{"formula": "Ti2AlN–β-Ga2O3 (-201) interface", "xc": "r2SCAN meta-GGA", "interface energy [J/m^2]": -3.93}
{"formula": "TiC–ZnO (000-1) interface", "xc": "r2SCAN meta-GGA", "interface energy [J/m^2]": -3.31}
{"formula": "PdTe on GaN(0001)", "xc": "r2SCAN meta-GGA", "interface energy [J/m^2]": 1.49}
{"formula": "Ru on BAs(001)", "xc": "r2SCAN meta-GGA", "interface energy [J/m^2]": 1.31}